r²SCAN gives a randomly substituted solid solution of Y0.75Sn0.25MgCu4 [#216] a mixing enthalpy of 13.1 meV atom⁻¹, an enthalpic interaction parameter of 0.419 eV per shared site, a theoretical density of 6.86 g/cm3 and a relative volume deviation from Vegard's law of 0.3 %.
r2SCAN+U shifted to the HSE06 gap predicts that GdFe3(BO3)4 (gadolinium iron borate) [#152] has a n(0) of 1.94, an optical permittivity ε_opt of 3.75, an index of refraction n for 589 nm light of 1.99, a long-wavelength Δn of 0.081, a birefringence at 589 nm of 0.090 and a V-number of 23.
GGA-PBEsol predicts that PtRu2W [#123] has an orientation-averaged ρλ product of 10.76 10⁻¹⁶ Ω m², an ab-plane ρ × λ of 10.09 10⁻¹⁶ Ω m², a ρλ figure of merit for c-axis transport of 12.41 10⁻¹⁶ Ω m², a Poisson's ratio ν_H in the Hill approximation of 0.244, a speed of sound (longitudinal, polycrystalline) of 6.040 km/s and an isotropic aggregate V_S of 3.517 km/s.
r2SCAN+rVV10 predicts that antifluorite potassium telluride has a C11 of 24.6 GPa, a C12 of 10.4 GPa and a C44 of 6.9 GPa.
r²SCAN predicts that TcHf7Mg16O32 [#12] has a shear modulus μ of 64 GPa and an elastic modulus (E) of 167 GPa.
r2SCAN+SOC predicts that conduction electrons in 6R-calcium disilicide [#166] (remark: The undoped crystal's own electrons and holes change the coefficient by 10 μV/K or more up to 10²¹ per cm³ at 300 K, up to 10²¹ at 600 K and up to 10²¹ at 900 K, and the second set's often at heavier doping and lower temperature too. Those values hang on the overlap, and on giving electrons and holes the same relaxation time. r2SCAN can close a real gap. HSE06 gives these bands no gap) has a max. power factor/τ (T = 600 K) of 5.8 ×10¹⁰ W/(m K² s).
r²SCAN gives GaAuBa3 [#69] an unscreened Drude plasma energy of 2.61 eV, a minimum unscreened plasma energy over polarizations of 1.73 eV, a lowest-energy plasmon of 8.62 eV, a plasmonic quality factor −ε_1/ε_2 at 633 nm of 0.10, a solar absorptance α_s (opaque) of 47 % and a VLT (10 nm film) of 38 %.
GGA-PBEsol gives the (100) surface plane of UBi2 (uranium dibismuthide) [#129] (11.0 Å thin film) (remark: not the ground state) a work function of 3.93 eV.